r2SCAN run on Sr3Mn2IrO9 (space group P-3m1, #164), 193Ir Mössbauer effect finished: Ir Mössbauer shift δ (w.r.t. Ir metal) = 0.36 mm/s
r2SCAN run on Y4IrAu3 (space group P4/mmm, #123), 193Ir Mössbauer effect finished: Ir Mössbauer shift δ (w.r.t. Ir metal) = 1.55 mm/s